{"formula": "double perovskite LiLa2NbO6", "case": "hole carriers", "xc": "r²SCAN + SOC", "Seebeck coefficient S at T = 900 K and doping concentration 1e+18 cm⁻³ [μV K⁻¹]": 869, "Seebeck coefficient S at T = 900 K and doping concentration 1e+19 cm⁻³ [μV K⁻¹]": 671, "Seebeck coefficient S at T = 900 K and doping concentration 1e+20 cm⁻³ [μV K⁻¹]": 473, "Seebeck coefficient S at T = 900 K and doping concentration 1e+21 cm⁻³ [μV K⁻¹]": 275}